Compound	Space group	Functional	Remark	Result
UCuCsS4	P2_1/m, #11	r2SCAN+rVV10	-	unit-cell volume (Z = 2) 335.4 Å³; volume per atom 23.96 Å³
TaNS	P213	r2SCAN+rVV10	-	cell volume (12 atoms) 170.0 Å³; volume per atom 14.17 Å³
NiPt4Co2Ru	P2/m, #10	DFT (PBEsol)	-	unit cell volume 106.1 Å³; number of atoms in the cell 8
CdCeK2S4	P2/m, #10	r2SCAN+rVV10	-	unit cell volume (8 atoms) 203.1 Å³
BaV7O9	P4/mmm	r2SCAN+U	-	cell volume 191.8 Å³; number of atoms in the cell 17; volume per atom 11.28 Å³
CdCu2I4	I-42m, #121	r2SCAN+rVV10	-	unit-cell volume 448.3 Å³; number of atoms in the cell 14; volume per atom 32.02 Å³
HgIr2Tb2	C2/c, #15	DFT (r2SCAN)	-	volume of the unit cell 428.6 Å³; number of atoms in the cell 20; volume per atom 21.43 Å³
Bi2VK3O9	P4/mmm, #123	PET-OMat-S (machine-learned potential)	-	volume of the unit cell (Z = 1) 217.8 Å³
Li2Si4O9	P2	r2SCAN+rVV10	-	unit cell volume 419.7 Å³; number of formula units Z 2
HgCdSTe	R3m	hybrid DFT (HSE06)	-	volume of the conventional unit cell (hexagonal axes) 365.8 Å³; number of atoms in the cell 12
ZnYMgGe2	P3m1, #156	hybrid DFT (HSE06)	-	unit cell volume (Z = 1) 108.5 Å³
Al3InPAs3	P3m1, #156	DFT (r2SCAN)	-	conventional cell volume (8 atoms) 188.5 Å³; volume per atom 23.56 Å³
In2PBi	R3m, #160	DFT (PBEsol)	-	cell volume V (hexagonal axes) 375.2 Å³; number of formula units Z 3
C4H12Br4CuN2	C2/c, #15	rVV10	-	unit cell volume (Z = 4) 1119 Å³
Pd5CaC3	P3, #143	DFT (r2SCAN)	-	volume of the unit cell 1015 Å³; number of atoms in the cell 72; volume per atom 14.10 Å³
NbYSe4	I4_1/a, #88	DFT (r2SCAN)	-	cell volume (Z = 4) 636.0 Å³
Al2Cu5Ni	P4/mmm, #123	DFT (r2SCAN)	-	conventional cell volume 94.72 Å³; number of formula units Z 1; volume per atom 11.84 Å³
Al2In3PSb4	R3m, #160	DFT (PBEsol)	-	unit cell volume (hexagonal axes) 914.9 Å³; number of atoms in the cell 30
Cu2RhSc3	P-3m1, #164	SevenNet-l3i5 (machine-learned potential)	-	cell volume V 206.2 Å³; number of formula units Z 2
Os2SrO6	P-31m, #162	DFT (LDA)	-	volume of the conventional unit cell 119.8 Å³; number of atoms in the cell 9
FeF2	P4_2/mnm, #136	DFT (PBEsol)	not the ground state	volume of the unit cell 70.40 Å³; number of atoms in the cell 6
YAsO3	R3m, #160	SCAN+rVV10	-	unit cell volume (hexagonal axes, Z = 3) 256.7 Å³
Ti2CuCs3O6	P1, #1	DFT (r2SCAN)	-	conventional cell volume 280.3 Å³; number of atoms in the cell 12
SnGe9	Imm2, #44	DFT (PBE)	-	cell volume V 500.6 Å³; number of formula units Z 2